rock-salt SnSe in Fm-3m by RPBE → unit cell volume (8 atoms) 228.7 Å³
Cr2F5 in C2/c by LDA → conventional cell volume 328.6 Å³, number of formula units Z 4, volume per atom 11.74 Å³
tetragonal Ca4AsS2Cl in I4/mmm by r2SCAN+D3(BJ) → unit cell volume 381.9 Å³, number of atoms in the cell 16
cubic perovskite CsCdF3 in Pm-3m by PET-OMat-S (machine-learned potential) → cell volume 94.90 Å³, number of atoms in the cell 5
trigonal La4Pt2I3 in P-3m1 by r2SCAN+rVV10 → unit cell volume (9 atoms) 306.2 Å³, volume per atom 34.02 Å³
rhombohedral In3C2 in R-3m by r2SCAN+D3(BJ) → volume of the conventional unit cell (hexagonal axes) 238.1 Å³, number of atoms in the cell 15
TaCoCu2 in Pmmn by PBEsol → volume of the conventional unit cell (Z = 2) 99.41 Å³
FeMn2Ni in P4/mmm by SevenNet-l3i5 (machine-learned potential) (remark: not the ground state; doubtful: it relaxed to a cell whose proportions differ from the given one's by over 8%) → volume of the conventional unit cell (4 atoms) 43.23 Å³
In3GaAl2Sb6 in P-4m2 by PBEsol → volume of the conventional unit cell (12 atoms) 380.6 Å³
tetragonal LaAlSi in P4/nmm by r²SCAN → volume of the conventional unit cell 133.4 Å³, number of formula units Z 2
orthorhombic AgSbPCl in Amm2 by PBE+D3(BJ) → conventional cell volume (16 atoms) 340.6 Å³, volume per atom 21.29 Å³
orthorhombic AgMgF5 in Imma by r²SCAN → unit cell volume (28 atoms) 441.3 Å³, volume per atom 15.76 Å³
CoPdAs in P4/nmm by r²SCAN → cell volume V 82.29 Å³, number of atoms in the cell 6
rhombohedral HgCd3S3Te in R3m by SOGGA → cell volume V (hexagonal axes) 642.7 Å³, number of formula units Z 3
cubic Cs2AgLaCl6 in Fm-3m by LDA → cell volume 1214 Å³, number of formula units Z 4
tetragonal CsBi in I4_1/a by PBE → volume of the conventional unit cell 1680 Å³, number of atoms in the cell 32, volume per atom 52.50 Å³